Simulation summary

At the the study of adsorption in HSE06 (starting from r2SCAN's structures) level, a CaCu5-type Cu5La(0001) slab (space group P6/mmm, no. 191) shows a ΔE_H* (HSE06) of -0.744 eV.